Calculated properties

Crystal	Symmetry	Theory	Remark	Result
Ir2WO6	P42/mnm	HSEsol	-	unit cell volume 191.5 Å³; number of atoms in the cell 18
Sc3Ir2Ag3	P-62m	DFT-PBEsol	-	unit cell volume 142.7 Å³; number of formula units Z 1; volume per atom 17.84 Å³
HgIn₄Te₃	P2/c	DFT-PBEsol	-	unit cell volume 461.8 Å³; number of formula units Z 2; volume per atom 28.86 Å³
Nb₂Ru₃Sc	P4/mmm	rev-vdW-DF2	-	unit cell volume 95.40 Å³; number of formula units Z 1
SiP	R3m	r2SCAN+D3(BJ)	-	unit cell volume (hexagonal axes) 243.1 Å³; number of formula units Z 6
Zr4NiGe	I422	DFT-PBEsol	-	unit cell volume 223.3 Å³; number of atoms in the cell 12; volume per atom 18.61 Å³
hexagonal GST-147	-	DFT-r2SCAN	-	unit cell volume (12 atoms) 394.2 Å³; volume per atom 32.85 Å³
Cu₂KSe₂	I4/mmm	BLYP	doubtful: it relaxed to a cell whose proportions differ from the given one's by over 8%	unit cell volume (10 atoms) 239.7 Å³
Ni13Bi3As12	R-3m	DFT-r2SCAN	-	unit cell volume (hexagonal axes, 84 atoms) 1328 Å³
Ba₂Se₃SiTe	P2₁/m	DFT-r2SCAN	-	unit cell volume 454.3 Å³; number of atoms in the cell 14
ZrTaW2Si8	C222	DFT-PBEsol	-	unit cell volume (24 atoms) 343.1 Å³
AlInO₆Y₂	R3	MACE-MPA-0 (machine-learned potential)	-	unit cell volume (hexagonal axes) 381.9 Å³; number of formula units Z 3; volume per atom 12.73 Å³
CrInRh₂	I4/mmm	DFT-r2SCAN	-	unit cell volume 121.2 Å³; number of atoms in the cell 8; volume per atom 15.15 Å³
antifluorite dipotassium oxide	-	vdW-DF-cx	-	unit cell volume (Z = 4) 257.6 Å³
In₂N₄ScY	Cm	DFT-PBEsol	-	unit cell volume 202.8 Å³; number of formula units Z 2; volume per atom 12.68 Å³
B₂Be₂HfZr	Pmmm	DFT-r2SCAN	-	unit cell volume 69.12 Å³; number of formula units Z 1